1. trigonal InGaBAs₃ (P3m1): DFT-PBEsol conventional cell volume (Z = 1) 128.0 Å³, volume per atom 21.33 Å³
2. Cs2NaMnO4 (P21/m): r²SCAN+U unit cell volume (16 atoms) 305.1 Å³
3. monoclinic Pd₃Sn₄ (C2/m): DFT-r2SCAN unit cell volume (Z = 2) 288.3 Å³
4. tetragonal NaCd₂BO₄ (I-42m): DFT-HSE06 volume of the conventional unit cell 196.2 Å³, number of formula units Z 2
5. tetragonal CuYTe₂ (I-42d): PET-MAD-S 1.6 (machine-learned potential) unit cell volume 529.1 Å³, number of formula units Z 4
6. orthorhombic CoCu₂Al₂ (Imm2): PET-OMat-S (machine-learned potential) volume of the unit cell 126.8 Å³, number of formula units Z 2, volume per atom 12.68 Å³
7. monoclinic HfZr₂Ti₆CN₂ (Cm): r²SCAN+D3(BJ)-ATM+SOC unit-cell volume 362.6 Å³, number of formula units Z 2
8. ZrTi7Co5 (Imm2): DFT-r2SCAN unit cell volume 379.1 Å³, number of atoms in the cell 26
9. vacancy-ordered double perovskite Cs₂SnCl₆: DFT-PBEsol unit cell volume (Z = 4) 1108 Å³
10. A15 Ta3Au (Pm-3n): OFR2 conventional cell volume (8 atoms) 139.4 Å³
11. tetragonal WCrO₆ (P4/n): PET-OMat-S (machine-learned potential) unit cell volume (16 atoms) 227.3 Å³
12. tetragonal CdCoOS (P4/nmm): BLYP cell volume V (8 atoms) 137.0 Å³
13. triclinic Y₆NiI₁₀ (P-1): r²SCAN+rVV10 volume of the conventional unit cell 615.4 Å³, number of atoms in the cell 17, volume per atom 36.20 Å³
14. orthorhombic Y₆AgS₄ (Cmcm): DFT-r2SCAN unit cell volume (Z = 4) 1021 Å³, volume per atom 23.20 Å³
15. tetragonal Ba₂AuAg₃Ge₄ (P-4m2): DFT-PBEsol conventional cell volume (Z = 1) 223.1 Å³
16. Ba2LaTaO6 (C2/m): DFT-PBEsol cell volume (Z = 2) 319.7 Å³
17. triclinic Cu₂SiO₃ (P1): DFT-r2SCAN conventional cell volume (72 atoms) 941.0 Å³, volume per atom 13.07 Å³
18. Be12Zr (I4/mmm): DFT-PBE cell volume (26 atoms) 234.1 Å³
19. tetragonal ScRu₂P₂ (I4/mmm): MACE-MPA-0 (machine-learned potential) unit cell volume (Z = 2) 149.5 Å³
20. monoclinic NaCaGaN₂ (P2/m): r²SCAN+rVV10 cell volume 132.7 Å³, number of atoms in the cell 10
21. orthorhombic CaAgAu₃ (Cmcm): DFT-r2SCAN volume of the conventional unit cell (Z = 4) 419.0 Å³
22. ZrAu2AsP (P21/m): r²SCAN+rVV10 unit cell volume 1418 Å³, number of atoms in the cell 80
23. orthorhombic Zr₃GeP (Cmcm): SOGGA11 cell volume V 412.3 Å³, number of atoms in the cell 20
24. cubic Tl₂MgNiF₆ (Fm-3m): r²SCAN+U cell volume V 545.2 Å³, number of atoms in the cell 40
25. trigonal BaIn₂O₂S₂ (P-3m1): DFT-r2SCAN volume of the unit cell (7 atoms) 180.2 Å³, volume per atom 25.74 Å³
26. tetragonal FeTaMoO₆ (P4₂nm): r²SCAN+U volume of the unit cell (Z = 2) 205.2 Å³
27. RbCaH3 (Pm-3m): DFT-r2SCAN conventional cell volume (5 atoms) 92.00 Å³
28. tetragonal TiVSb₄ (P4/mcc): DFT-r2SCAN volume of the conventional unit cell 257.4 Å³, number of formula units Z 2
29. Mg4RhNi (P4/mmm): SevenNet-l3i5 (machine-learned potential) cell volume 101.9 Å³, number of atoms in the cell 6, volume per atom 16.99 Å³
30. YIr3B2 (P6/mmm): PET-OMat-S (machine-learned potential) volume of the conventional unit cell 81.35 Å³, number of atoms in the cell 6, volume per atom 13.56 Å³
31. tetragonal CeVO₄ (I4₁/amd): r²SCAN+D4 unit-cell volume (24 atoms) 350.6 Å³
32. orthorhombic LiAu₂I₃ (C222₁): r²SCAN+rVV10 volume of the conventional unit cell (Z = 4) 772.6 Å³